Computed values

* alpha-Mg₂SiO₄: the Bethe-Salpeter equation (on r²SCAN's bands) height of the lowest singlet exciton above the lowest triplet 100.3 meV, binding energy of the lowest singlet exciton by the Bethe-Salpeter equation 0.751 eV, height of the first bright exciton above the lowest singlet 500 meV, separation of the lowest singlet from the first that isn't dark 500 meV